DFT results

SOGGA gives LaNbO4 (I41/a) a unit cell volume of 328.3 Å³ and a number of formula units Z of 4.